r2SCAN+rVV10 gives HgGa2Se3S (space group P1) a bulk modulus B of 42 GPa.
r2SCAN meta-GGA predicts that TiTa2Fe3 (space group P4/mmm) has a bulk modulus B of 180 GPa.
r2SCAN+rVV10 gives LiBi2AsTe2 (space group P-3m1) a bulk modulus B of 43 GPa.
r2SCAN meta-GGA gives BaAu2Ga6 (space group P4/mmm) a bulk modulus B of 66 GPa.
r2SCAN meta-GGA gives SnNb3O6 (space group P63/mcm) a bulk modulus B of 123 GPa.
r2SCAN+rVV10 predicts that Sr4P2Te (space group Fd-3m) has a bulk modulus B of 33 GPa.
r2SCAN meta-GGA predicts that LiGeBS4 (space group I-4) has a bulk modulus B of 47 GPa.
r2SCAN meta-GGA gives LaYAu2Ge2 (space group P3m1) a bulk modulus B of 93 GPa.